Task: estimate the r2SCAN result for orthorhombic SrEr₂O₄ (Pnma).
Answer: degree of elongation of the equilibrium particle shape 1.06, equilibrium crystal shape (ECS) flatness 1.14, Wulff area fraction of the main facet family 26 %, weighted surface energy γ̄ (Wulff shape) 1.31 J/m2, formation energy of a 5-nanometer particle -3.557 eV/atom and sphericity of the equilibrium crystal shape 0.937

Q: What does r2SCAN+rVV10 give for monoclinic Ca₃AsP (P2₁/c)?
A: The degree of elongation of the equilibrium particle shape is 1.165, the equilibrium crystal shape (ECS) flatness is 1.1, the Wulff area fraction of the main facet family is 28 %, the weighted surface energy γ̄ (Wulff shape) is 0.79 J/m2, the formation energy of a 5-nanometer particle is -1.154 eV/atom and the sphericity of the equilibrium crystal shape is 0.94.